First-principles data

With r2SCAN, we obtain for cubic Ca4Cl5F3 (P-43m) a volume of the unit cell of 253.0 Å³ and a number of formula units Z of 1. Calculations on cubic Cs2SnF6 (Fm-3m) with r2SCAN yield a volume of the unit cell of 770.5 Å³, a number of atoms in the cell of 36 and a volume per atom of 21.40 Å³. With r2SCAN, we obtain for tetragonal LiCoMnO4 (P4122) a volume of the unit cell (28 atoms) of 257.6 Å³. With r2SCAN, we obtain for monoclinic Re7Fe3 (P21) a volume of the unit cell of 274.8 Å³ and a number of atoms in the cell of 20. Calculations on tetragonal KLiTe (P4/nmm) with PET-OMAD-S (machine-learned potential) yield a volume of the unit cell (Z = 2) of 174.1 Å³. With AM05, we obtain for BeAlSiO4(OH) (P21/c) a volume of the unit cell of 315.7 Å³ and a number of formula units Z of 4. Calculations on tetragonal MgAt2 (P42/nmc) with HSE06+D3 yield a volume of the unit cell of 268.4 Å³, a number of formula units Z of 2 and a volume per atom of 44.74 Å³. Calculations on NbGaF3 (Pm-3m) with PET-MAD-S 1.6 (machine-learned potential) yield a volume of the unit cell (Z = 1) of 77.23 Å³. Calculations on rhombohedral NaLuAs2O6 (R3) with WC yield a volume of the unit cell (hexagonal axes, Z = 3) of 392.7 Å³ and a volume per atom of 13.09 Å³. Calculations on AlHF2 (Cc) with r2SCAN+rVV10 yield a volume of the unit cell (16 atoms) of 157.9 Å³. Calculations on Ba2Mg2SeS3 (Pmm2) with r2SCAN yield a volume of the unit cell of 210.2 Å³ and a number of atoms in the cell of 8. With r2SCAN, we obtain for hexagonal SrZnOTe (P63mc) a volume of the unit cell of 187.6 Å³ and a number of formula units Z of 2. With r2SCAN, we obtain for orthorhombic LiGaB2O5 (Ima2) a volume of the unit cell (Z = 4) of 308.5 Å³. Calculations on CaC2-I with SevenNet-l3i5 (machine-learned potential) yield a volume of the unit cell (Z = 2) of 97.05 Å³ and a volume per atom of 16.17 Å³. With r2SCAN, we obtain for AgInTe2 (I-42d) a volume of the unit cell of 545.5 Å³ and a number of atoms in the cell of 16. With PBEsol, we obtain for orthorhombic PbTi2SnO6 (Pmm2) a volume of the unit cell (Z = 1) of 130.5 Å³ and a volume per atom of 13.05 Å³. Calculations on tetragonal Sc8Fe3RuPd4 (I4/mmm) with r2SCAN yield a volume of the unit cell (32 atoms) of 528.9 Å³ and a volume per atom of 16.53 Å³. With r2SCAN+rVV10, we obtain for orthorhombic Ba11Bi10 (Immm) a volume of the unit cell (Z = 4) of 3457 Å³. Calculations on orthorhombic Sr3NiO4 (Pmmm) with r2SCAN+U yield a volume of the unit cell (8 atoms) of 119.1 Å³ and a volume per atom of 14.89 Å³. With PBEsol, we obtain for monoclinic ordered Sn0.5Ge0.5O2 (P21/c) a volume of the unit cell (12 atoms) of 128.8 Å³. With MACE-MPA-0 (machine-learned potential), we obtain for hexagonal WAs (P63/mmc) (remark: doubtful: it relaxed to a cell whose proportions differ from the given one's by over 8%) a volume of the unit cell (Z = 4) of 129.0 Å³. Calculations on orthorhombic HgCd2SeS2 (Cmc21) with r2SCAN+rVV10 yield a volume of the unit cell of 631.2 Å³ and a number of formula units Z of 4. With rVV10, we obtain for Sb2Se2S (R-3m) a volume of the unit cell (hexagonal axes) of 408.2 Å³ and a number of atoms in the cell of 15. Calculations on Zn3V4(PO4)6 (P-1) with r2SCAN+U yield a volume of the unit cell of 407.4 Å³ and a number of formula units Z of 1. With PBEsol, we obtain for rhombohedral PbSi5C4Ge2 (R3) a volume of the unit cell (hexagonal axes, Z = 3) of 527.7 Å³. With PBEsol, we obtain for Cu2HgGeTe2SSe (Cm) a volume of the unit cell of 390.5 Å³ and a number of formula units Z of 2. With r2SCAN, we obtain for rhombohedral ReB3 (R-3m) a volume of the unit cell (hexagonal axes) of 217.5 Å³ and a number of formula units Z of 6. Calculations on LaTaSi (P4/nmm) with PET-OMAD-S (machine-learned potential) yield a volume of the unit cell of 135.6 Å³ and a number of atoms in the cell of 6. Calculations on tetragonal Pd2Pt3 (I4/mmm) with EAM (force field) yield a volume of the unit cell of 148.4 Å³ and a number of atoms in the cell of 10. Calculations on monoclinic ZnN6 (P21/c) with PET-OMAD-S+D3(BJ) (machine-learned potential) yield a volume of the unit cell (28 atoms) of 373.3 Å³ and a volume per atom of 13.33 Å³. With r2SCAN+rVV10, we obtain for tetragonal BaMn2Bi2 (I4/mmm) a volume of the unit cell of 293.1 Å³, a number of atoms in the cell of 10 and a volume per atom of 29.31 Å³. Calculations on zeta′-Au5Sn with PBEsol yield a volume of the unit cell (hexagonal axes) of 321.8 Å³ and a number of atoms in the cell of 18.